Task: estimate the r2SCAN meta-GGA result for tetragonal CaAgTeF (P4/nmm).
Answer: ratio of bulk to shear moduli (K/G) 2.22, speed of longitudinal sound waves 3.98 km/s, transverse speed of sound 2.11 km/s, v_m 2.36 km/s, θ_Debye 256 K and amorphous limit of the lattice thermal conductivity 0.60 W/(m K)

Task: estimate the r2SCAN meta-GGA result for tetragonal Sc₂Ni₃IrGe₄ (P4̄m2) (remark: metallic, and in good metals electrons carry most of the heat).
Answer: ratio of bulk to shear moduli (K/G) 2.93, speed of longitudinal sound waves 5.21 km/s, transverse speed of sound 2.52 km/s, v_m 2.83 km/s, θ_Debye 341 K and amorphous limit of the lattice thermal conductivity 0.93 W/(m K)

Task: estimate the r2SCAN meta-GGA result for hexagonal Sc₃RuRh₂Al₃ (P6̄2m) (remark: metallic, and in good metals electrons carry most of the heat).
Answer: ratio of bulk to shear moduli (K/G) 4.36, speed of longitudinal sound waves 5.35 km/s, transverse speed of sound 2.24 km/s, v_m 2.54 km/s, θ_Debye 295 K and amorphous limit of the lattice thermal conductivity 0.84 W/(m K)

Q: What does r2SCAN meta-GGA give for orthorhombic HfTaP (Pnma) (remark: metallic, and in good metals electrons carry most of the heat)?
A: The ratio of bulk to shear moduli (K/G) is 1.79, the speed of longitudinal sound waves is 5.13 km/s, the transverse speed of sound is 2.90 km/s, the v_m is 3.23 km/s, the θ_Debye is 377 K and the amorphous limit of the lattice thermal conductivity is 0.93 W/(m K).

Q: What does r2SCAN meta-GGA give for orthorhombic Y₅MgZn₆ (Immm) (remark: metallic, and in good metals electrons carry most of the heat)?
A: The ratio of bulk to shear moduli (K/G) is 1.66, the speed of longitudinal sound waves is 4.53 km/s, the transverse speed of sound is 2.62 km/s, the v_m is 2.90 km/s, the θ_Debye is 310 K and the amorphous limit of the lattice thermal conductivity is 0.70 W/(m K).

Task: estimate the r2SCAN meta-GGA result for cubic CaNi₄Sn₁₂ (Im3̄) (remark: metallic, and in good metals electrons carry most of the heat).
Answer: ratio of bulk to shear moduli (K/G) 3.53, speed of longitudinal sound waves 3.80 km/s, transverse speed of sound 1.72 km/s, v_m 1.94 km/s, θ_Debye 204 K and amorphous limit of the lattice thermal conductivity 0.50 W/(m K)

Q: What does r2SCAN meta-GGA give for LiGaSi (F-43m)?
A: The ratio of bulk to shear moduli (K/G) is 1.19, the speed of longitudinal sound waves is 6.32 km/s, the transverse speed of sound is 3.98 km/s, the v_m is 4.38 km/s, the θ_Debye is 512 K and the amorphous limit of the lattice thermal conductivity is 1.2 W/(m K).

Q: What does r2SCAN+rVV10 give for La4AsTe2S (P2/m) (remark: metallic, and in good metals electrons carry most of the heat)?
A: The ratio of bulk to shear moduli (K/G) is 1.84, the speed of longitudinal sound waves is 4.33 km/s, the transverse speed of sound is 2.43 km/s, the v_m is 2.70 km/s, the θ_Debye is 258 K and the amorphous limit of the lattice thermal conductivity is 0.52 W/(m K).